hexagonal Ca2Rh3Ir in P63/mmc, No. 194
functional: r2SCAN
number of electrons in occupied 4d states per Rh atom: 8.4
occupied Rh 4d band center relative to the Fermi level: -2.40 eV
number of electrons in occupied 5d states per Ir atom: 8.1
occupied Ir 5d band center relative to the Fermi level: -2.66 eV